{"compound": "defect chalcopyrite zinc thiogallate (100) surface", "method": "r2SCAN", "VBM depth below vacuum [eV]": 6.50}
{"compound": "Al4Ga3AuCa2", "space_group": "No. 115", "method": "r2SCAN", "Ca 3d contribution to N(EF) in states per eV per Ca atom": 0.22, "Au 5d contribution to N(EF) in states per eV per Au atom": 0.078, "Ga 4s contribution to N(EF) in states per eV per Ga atom": 0.016, "Ga 4p contribution to N(EF) in states per eV per Ga atom": 0.19, "Al 3p contribution to N(EF) in states per eV per Al atom": 0.17}